(001) GdB₂C₂ surface [P4/mbm, No. 127] by PET-MAD (on structures that it relaxed, not DFT) => barrier to splitting gaseous H2 by a learned potential, which relaxed the structures 0.54 eV, barrier to splitting adsorbed H2 by a learned potential, which relaxed the structures 0.83 eV